Calculated properties

r2SCAN predicts that the strontium palladium copper silicide Sr2Pd3CuSi2 in P3m1 has an interband ε2 (0.5 eV) of 28, an interband ε2 (0.75 eV) of 11, an interband ε2 (1 eV) of 5.5, an interband ε2 (1.25 eV) of 4.9, an interband ε2 (1.5 eV) of 7.9 and an interband ε2 (2 eV) of 7.0. r2SCAN predicts that Ni2GeTe in Pmmn has an interband ε2 (0.5 eV) of 110, an interband ε2 (0.75 eV) of 67, an interband ε2 (1 eV) of 42, an interband ε2 (1.25 eV) of 32, an interband ε2 (1.5 eV) of 23 and an interband ε2 (2 eV) of 14. r2SCAN predicts that the manganese nickel germanide MnNi9Ge2 in P4/mmm has an interband ε2 (0.5 eV) of 98, an interband ε2 (0.75 eV) of 63, an interband ε2 (1 eV) of 59, an interband ε2 (1.25 eV) of 42, an interband ε2 (1.5 eV) of 40 and an interband ε2 (2 eV) of 25. r2SCAN gives intermetallic ScHf2Ni2 in P4/mbm an interband ε2 (0.5 eV) of 74, an interband ε2 (0.75 eV) of 51, an interband ε2 (1 eV) of 49, an interband ε2 (1.25 eV) of 47, an interband ε2 (1.5 eV) of 30 and an interband ε2 (2 eV) of 17. r2SCAN predicts that intermetallic Ta6PtAl in Pm-3 has an interband ε2 (0.5 eV) of 95, an interband ε2 (0.75 eV) of 37, an interband ε2 (1 eV) of 26, an interband ε2 (1.25 eV) of 43, an interband ε2 (1.5 eV) of 52 and an interband ε2 (2 eV) of 34. r2SCAN predicts that the lanthanum zinc arsenide LaZnAs2 in P4/nmm has an interband ε2 (3 eV) of 15 and an interband ε2 (5 eV) of 9.6. r2SCAN gives the palladium tin antimonide Pd12Sn3Sb in P4/mmm an interband ε2 (3 eV) of 11 and an interband ε2 (5 eV) of 6.3. r2SCAN predicts that the yttrium vanadium germanide YV2Ge2 in I4/mmm has an interband ε2 (3 eV) of 12 and an interband ε2 (5 eV) of 10. r2SCAN+U gives UNb2O7 in Cmcm an interband ε2 (0.5 eV) of 0.10, an interband ε2 (0.75 eV) of 2.2, an interband ε2 (1 eV) of 1.5, an interband ε2 (1.25 eV) of 1.0, an interband ε2 (1.5 eV) of 0.91 and an interband ε2 (2 eV) of 0.80. r2SCAN predicts that intermetallic In4Sn5Bi in P4/mmm has an interband ε2 (0.5 eV) of 197, an interband ε2 (0.75 eV) of 96, an interband ε2 (1 eV) of 62, an interband ε2 (1.25 eV) of 38, an interband ε2 (1.5 eV) of 29 and an interband ε2 (2 eV) of 24. r2SCAN predicts that the hafnium nickel phosphide HfNiP in Pnma has an interband ε2 (3 eV) of 13 and an interband ε2 (5 eV) of 9.7. r2SCAN predicts that Zr3Al3C in Fd-3m has an interband ε2 (3 eV) of 20 and an interband ε2 (5 eV) of 11. r2SCAN predicts that AcCu2GeSi in I4mm has an interband ε2 (3 eV) of 14 and an interband ε2 (5 eV) of 9.1. r2SCAN+rVV10 gives the copper zinc tin selenide CuZn2SnSe4 in I-42m an interband ε2 (0.5 eV) of 0.00, an interband ε2 (0.75 eV) of 0.07, an interband ε2 (1 eV) of 3.0, an interband ε2 (1.25 eV) of 3.6, an interband ε2 (1.5 eV) of 3.3 and an interband ε2 (2 eV) of 4.6. r2SCAN gives intermetallic BaCaSn6 in P-6m2 an interband ε2 (3 eV) of 16 and an interband ε2 (5 eV) of 5.6. r2SCAN gives Sc3RhPd2Ga3 in P-62m an interband ε2 (3 eV) of 15 and an interband ε2 (5 eV) of 8.1.